DFT-PBEsol run on stannite Cu2CdSnS4 [I-42m] finished: conventional cell volume (16 atoms) = 331.1 Å³
DFT-r2SCAN run on Sn₄ZrGe₅ [R3m] finished: conventional cell volume (hexagonal axes) = 870.1 Å³, number of atoms in the cell = 30, volume per atom = 29.00 Å³